Computed values

At the r2SCAN level, Fr2TlZrOF5 (I4mm, tetragonal) shows an electric field gradient Vzz at Fr of 8.80 ×10²¹ V/m², a η of the EFG at Fr of 0.48, an electric field gradient Vzz at Tl of -23.6 ×10²¹ V/m², a η of the EFG at Tl of 0.00, an electric field gradient Vzz at Zr of -11.9 ×10²¹ V/m² and a η of the EFG at Zr of 0.00.
At the r2SCAN + SOC level, Ca2MnPt3 (R-3m) shows a magnetocrystalline anisotropy coefficient of -5.47 MJ/m³ and an E_MAE of -3.8 meV per magnetic atom.
At the HLE17 level, CuSnS3 (copper tin sulfide) (R-3, rhombohedral) shows a DOS near EF (about ±0.2 eV) of 0.755 states/eV per atom.
At the a learned potential level, a-Al0.55Si0.45O1.171N0.37 shows a mass density of 2.781 g cm⁻³, a number density of 82.791 atoms/nm³ and a mean coordination number (CN) of cations of 4.166.
According to r2SCAN+rVV10, ordered Sr0.5Ca0.5Se(10-17) surface (R-3m, rhombohedral) (terminated by half a plane of Sr, with Se beneath, from the bulk band edges) has a CBM depth below vacuum of 1.90 eV.
According to r2SCAN+rVV10, As2S3 (P63cm, hexagonal) has a magnetization M of 0.00 Bohr magnetons per atom.
At the r2SCAN with HSE06 band edges level, a Nd substitutional on Dy (NdDy) in monoclinic Dy2O3 (4i site at (0.14, 0, 0.49)) (remark: further charges may be stable) shows an E_ZPL (electron capture, initial charge +1) of 4.90 eV, a lattice relaxation energy for electron capture by the +1 charge state of 1.08 eV, a mean phonon energy of the q → q − 1 electron-capture transition with q = +1 of 52 meV, a lower-bound estimate of the Huang–Rhys parameter S for electron trapping in charge state +1 of 20.8, a classical electron capture barrier for charge state +1 of 3.35 eV and a peak emission energy Eem for electron capture at charge +1 (if radiative) of 3.81 eV.
At the r2SCAN+rVV10 level, C20H13BrO5 (P-1, triclinic) shows an electric field gradient Vzz at Br of 76.2 ×10²¹ V/m², a η of the EFG at Br of 0.12, a magnitude of the Br quadrupole coupling constant of 569 MHz and a highest pure quadrupole resonance frequency of bromine of 285 MHz.
According to r2SCAN+U, CaLaMn2O6 (calcium lanthanum manganese oxide) (Pmn21, orthorhombic) has a magnetization M of 0.70 Bohr magnetons per atom.
According to r2SCAN, Cu4Au4Ga (I4/mmm) has a DOS at EF of 0.30 per eV per atom.
At the LDA level, AgInS2 (silver indium sulfide) (P3m1, trigonal) (same cell size and shape as AgInSe2) shows a min. optical phonon freq. at Γ (imag. as negative) of 43.65 cm^-1.
At the r2SCAN level, Y2Pt3Cu intermetallic (P63/mmc, hexagonal) shows a R(450 nm) of 62 %, a R(550 nm) of 57 %, a R(633 nm) of 54 % and a R(650 nm) of 54 %.
At the r2SCAN level, CrCoRu intermetallic (P21/m, monoclinic) shows a ħω_p of 4.34 eV, a root mean square (RMS) electron velocity on the Fermi surface of 3.37 ×10⁵ m/s, a ρ0 × λ of 9.44 ×10⁻¹⁶ Ω m², a lowest plasma frequency ωp of 3.82 eV, a largest intraband plasma frequency of 5.12 eV and a resistivity–mean free path product along the best axis of 7.10 ×10⁻¹⁶ Ω m².
At the PBEsol + SOC level, Y2RhIrAl intermetallic (Imm2, orthorhombic) shows a Tc with μ* = 0.10 of 0.96 K and a Tc with μ* = 0.16 of 0.19 K.
At the HSE06 + SOC level, Hf2Ni2GaSb (hafnium nickel gallium antimonide) (I-42d, tetragonal) shows an intrinsic a-axis conductivity per unit relaxation time (σa/τ) at T = 300 K of 0.00012 ×10¹⁸ per Ω m s, an intrinsic a-axis conductivity per unit relaxation time (σa/τ) at T = 600 K of 0.061 ×10¹⁸ per Ω m s, an intrinsic a-axis conductivity per unit relaxation time (σa/τ) at T = 900 K of 0.66 ×10¹⁸ per Ω m s, a σc/τ (undoped, 300 K) of 6.8e-05 ×10¹⁸ per Ω m s, a σc/τ (undoped, 600 K) of 0.047 ×10¹⁸ per Ω m s and a σc/τ (undoped, 900 K) of 0.54 ×10¹⁸ per Ω m s.
At the HISS+SOC level, the (0 0 1) surface plane of BiAlO3 (bismuth aluminum oxide) (Pcca, orthorhombic) (9.8 Å slab) shows a calculated energy gap of 3.01 eV.
At the r2SCAN level, Ta2Cr3Co intermetallic (R-3m, rhombohedral) shows a mean Cr spin magnetic moment including the spin polarization it induces of 0.50 Bohr magnetons and a mean Co spin magnetic moment including the spin polarization it induces of 1.89 Bohr magnetons.
At the r2SCAN+rVV10 on a learned potential's paths level, Zn vacancy diffusion in ordered ZnTe0.25Se0.75 (R3m, rhombohedral) (ion charge: 2, path: the easiest that leads in all three directions) shows a migration energy for three-dimensional diffusion of 1.33 eV.
At the r2SCAN+rVV10 with HSE06 band edges level, Te on Al's site in CaAl2Te4 (P4/nbm) (site 2d at 0.75 0.25 0.5, in the growth that favours it most) shows a defect formation energy at mid-gap of 1.76 eV.
According to r2SCAN+rVV10 with HSE06 band edges, Pbca HfO2(010) on R-3 MgTiO3(01-12) has a VBO (HfO2 relative to MgTiO3) of 0.64 eV and a CBO (HfO2 relative to MgTiO3) of 1.39 eV.
According to r2SCAN+rVV10, Ba4Ta2O9(10-10) deposited on rhombohedral CuAlO2(01-12) has an interfacial work of separation of 0.76 J m⁻², a closest atomic contact across the interface of 1.89 Å and a dipole-induced potential shift at the interface of -2.03 eV.
According to r2SCAN+rVV10, RbLi2Sb (rubidium lithium antimonide) (Pmmn, orthorhombic) has a mean Rb Bader volume of 33.9 Å3, a mean Li Bader volume of 4.4 Å3 and a mean Sb Bader volume of 73.6 Å3.
At the r2SCAN level, Ba2Pt4Sn3Ge (barium platinum tin germanide) (P-4m2, tetragonal) shows a 5p-projected electron count per Ba site in the occupied bands of 6.0, a DOS-weighted average of E − EF over occupied Ba 5p states of -13.33 eV, a 5d-projected electron count per Pt site in the occupied bands of 9.1, a DOS-weighted average of E − EF over occupied Pt 5d states of -3.27 eV, a 5s-projected electron count per Sn site in the occupied bands of 1.5 and a DOS-weighted average of E − EF over occupied Sn 5s states of -7.57 eV.
At the PET-OMat (a learned potential that was trained on PBE), at its own relaxed structure and not DFT's level, Heusler Pd2HfIn shows a formation energy of -0.68 eV/atom.